DFT results

1. OsAsP (P2/m): DFT (r2SCAN) O$_{2}$ mass uptake (step 1) 13.5 %